## CsCl-type CoGa, single arsenic impurity atom
r²SCAN results
remark: it replaces Ga; with a chemical potential of -0.38 eV for the replaced atom
E_sol relative to the pure solute element: 0.45 eV

## MoRu7 (space group P-6m2), single aluminum impurity atom
r²SCAN results
remark: it replaces Ru; with a chemical potential of -0.02 eV for the replaced atom
E_sol relative to the pure solute element: -0.69 eV

## Zr2Fe3Si (space group P63/mmc), dilute Y solute
r²SCAN results
remark: it replaces Zr; with a chemical potential of -0.58 eV for the replaced atom
E_sol relative to the pure solute element: 0.36 eV

## CoB (space group Pnma), dilute Rh solute
r²SCAN results
remark: it replaces Co; with a chemical potential of -0.57 eV for the replaced atom
E_sol relative to the pure solute element: -0.25 eV

## bcc wolfram, single yttrium impurity atom
r²SCAN results
remark: it replaces W
E_sol relative to the pure solute element: 2.37 eV
enthalpy of solution at saturation: 2.37 eV
solute misfit volume: 6.5 Å³ per solute atom
maximum binding energy between the solute and a neighbouring vacancy: 0.70 eV

## Nb3Te4 (space group P63/m), single aluminum impurity atom
r2SCAN+rVV10 results
remark: it replaces Nb; with a chemical potential of -0.65 eV for the replaced atom
E_sol relative to the pure solute element: 0.85 eV

## tetragonal tungsten silicide (space group I4/mmm), single molybdenum impurity atom
r²SCAN results
remark: it replaces W; with a chemical potential of -0.94 eV for the replaced atom
E_sol relative to the pure solute element: -1.42 eV

## LaRhSn2 (space group Cmcm), single manganese impurity atom
r²SCAN results
remark: it replaces Rh; with a chemical potential of -1.02 eV for the replaced atom
E_sol relative to the pure solute element: 0.38 eV

## ThCr2Si2-type SmIr2Si2, single yttrium impurity atom
r²SCAN results
remark: it replaces Sm; with a chemical potential of -2.93 eV for the replaced atom
E_sol relative to the pure solute element: -2.94 eV

## Ta4N5 (space group I4/m), single aluminum impurity atom
r²SCAN results
remark: it replaces Ta; with a chemical potential of -1.7 eV for the replaced atom
E_sol relative to the pure solute element: -1.28 eV

## ScPdGe (space group P-62m), single calcium impurity atom
r²SCAN results
remark: it replaces Sc; with a chemical potential of -2.09 eV for the replaced atom
E_sol relative to the pure solute element: -1.21 eV

## L12 Ni3Ge, single palladium impurity atom
r²SCAN results
remark: it replaces Ni; with a chemical potential of -0.19 eV for the replaced atom
E_sol relative to the pure solute element: 0.07 eV

## yttrium dodecaboride (space group Fm-3m), single copper impurity atom
r²SCAN results
remark: it replaces Y; with a chemical potential of -3.45 eV for the replaced atom
E_sol relative to the pure solute element: 2.71 eV

## dititanium carbide (space group Fd-3m), single silicon impurity atom
r²SCAN results
remark: it replaces C; with a chemical potential of -2.26 eV for the replaced atom
E_sol relative to the pure solute element: 1.08 eV

## L10 NiPt (space group P4/mmm), dilute Sr solute
r²SCAN results
remark: it replaces Ni; with a chemical potential of -0.16 eV for the replaced atom
E_sol relative to the pure solute element: 1.33 eV

## ScPd2Ga (space group Fm-3m), single cobalt impurity atom
r²SCAN results
remark: it replaces Pd; with a chemical potential of -0.85 eV for the replaced atom
E_sol relative to the pure solute element: 0.24 eV

## C14 TaCr2, single gallium impurity atom
r²SCAN results
remark: it replaces Cr; with a chemical potential of 0.0 eV for the replaced atom
E_sol relative to the pure solute element: -0.91 eV

## A15 Mo3Al (space group Pm-3n), single copper impurity atom
r²SCAN results
remark: it replaces Al; with a chemical potential of -1.03 eV for the replaced atom
E_sol relative to the pure solute element: 0.51 eV

## NbPd2 (space group Immm), single tin impurity atom
r²SCAN results
remark: it replaces Pd; with a chemical potential of -0.63 eV for the replaced atom
E_sol relative to the pure solute element: -0.30 eV

## A15 V3Ge, single phosphorus impurity atom
r²SCAN results
remark: it replaces Ge; with a chemical potential of -1.46 eV for the replaced atom
E_sol relative to the pure solute element: -2.78 eV